Calculated properties

Crystal, Symmetry, Method, Result
In3GaAs2NSb, "Cm, No. 8", SevenNet-0 (machine-learned potential), volume of the conventional unit cell 418.0 Å³; number of atoms in the cell 16
rock-salt YS, Fm-3m, HSE06, volume of the conventional unit cell 166.8 Å³; number of formula units Z 4
wolframite-type scandium tantalate, -, r2SCAN+D3(BJ), volume of the conventional unit cell 138.6 Å³; number of atoms in the cell 12
HfTiSn2O8, "P3m1, No. 156", PBEsol, volume of the conventional unit cell 339.9 Å³; number of atoms in the cell 12; volume per atom 28.32 Å³
Sr2Ir2Al, "C2/c, No. 15", PBE, volume of the conventional unit cell (20 atoms) 469.2 Å³
SnIn2Se4, "R-3m, No. 166", SCAN+rVV10, volume of the conventional unit cell (hexagonal axes) 544.8 Å³; number of atoms in the cell 21
Ag2Cu3Al3, "C2/m, No. 12", EAM (force field), volume of the conventional unit cell 246.7 Å³; number of atoms in the cell 16
SrCaHo2Sb2Se2, "I4/mmm, No. 139", r2SCAN, volume of the conventional unit cell 464.2 Å³; number of atoms in the cell 16